Compound & Symmetry & Functional & Result & experimental value \\
\hline
rock-salt CoO & Fm-3m & r²SCAN & largest atomic moment 2.51 μB; magnetisation 0.00 T; lead of parallel spins over the best other order -123 meV per magnetic atom & ordered moment 3.8 μB (NaCl type, for Co, extrapolated to 0 K) \\
Y2Pa2CH3 & P3m1 & r²SCAN & largest atomic moment 0.22 μB; magnetisation 0.07 T; size of the spin polarisation at Fermi level 6 %; lead of parallel spins over the best other order 6.4 meV per magnetic atom & - \\